crystal  symmetry  method  result
triclinic C30H40FeN2S6  No. 2  r2SCAN+rVV10  unit cell volume (Z = 1) 774.2 Å³; volume per atom 9.800 Å³
orthorhombic Sc4S3  No. 65  PET-OMat-S (machine-learned potential)  cell volume V 269.7 Å³; number of formula units Z 2
trigonal Cu2ThP2  No. 164  LDA  cell volume (Z = 1) 85.40 Å³
triclinic CuTeF6  No. 2  r2SCAN+U  conventional cell volume 113.4 Å³; number of formula units Z 1
Mg2CdZn2Se5  Imm2  r2SCAN+rVV10  conventional cell volume (20 atoms) 499.4 Å³
monoclinic Ca4Sr4Ba5  No. 8  r2SCAN  cell volume V 1459 Å³; number of formula units Z 2
Sr6Rh  Pnma  r2SCAN+D3  volume of the unit cell (28 atoms) 1328 Å³; volume per atom 47.44 Å³
tetragonal Al5Rh4Co  No. 83  PBEsol  unit-cell volume (Z = 1) 127.8 Å³
orthorhombic ordered Zn0.2Hg0.8S0.2Te0.8  No. 44  PBEsol  conventional cell volume (20 atoms) 623.0 Å³
orthorhombic Cd2BeTe3  No. 36  r2SCAN  conventional cell volume (24 atoms) 729.7 Å³; volume per atom 30.40 Å³
cubic HfTh3O8  No. 221  r2SCAN  unit cell volume 163.8 Å³; number of formula units Z 1
cubic ruthenium ditelluride  -  PET-OMAD-S (machine-learned potential)  volume of the unit cell 261.7 Å³; number of formula units Z 4
monoclinic ZrGaBiO5  No. 5  r2SCAN+rVV10  unit cell volume (Z = 20) 2051 Å³; volume per atom 12.82 Å³
RhInO3 perovskite  -  PBEsol  cell volume (Z = 4) 219.2 Å³; volume per atom 10.96 Å³
monoclinic PdIr2Y4  No. 12  PBEsol  cell volume 310.2 Å³; number of formula units Z 2
Ti6Cu4InPb5  Amm2  HISS  unit cell volume 587.2 Å³; number of formula units Z 2
WC-type niobium mononitride  -  optB88-vdW  unit cell volume (Z = 1) 22.18 Å³
orthorhombic Ni3Zr2Si4  No. 64  r2SCAN  unit cell volume (Z = 4) 486.7 Å³
Y2ZrInO  P4/mmm  mBEEF  unit cell volume (5 atoms) 103.3 Å³
trigonal Co8W2NbTa  No. 156  r2SCAN  volume of the unit cell 144.4 Å³; number of formula units Z 1
orthorhombic GeNb2Mo2S8  No. 44  r2SCAN+rVV10  volume of the unit cell (Z = 2) 482.0 Å³
monoclinic C8H17N3O4  No. 4  r2SCAN+rVV10  volume of the unit cell (64 atoms) 531.2 Å³; volume per atom 8.300 Å³
orthorhombic PdSb4  No. 68  PET-OMat-S (machine-learned potential)  cell volume 507.7 Å³; number of formula units Z 4
Zr2AgGa  Pmm2  LDA  conventional cell volume (Z = 1) 73.13 Å³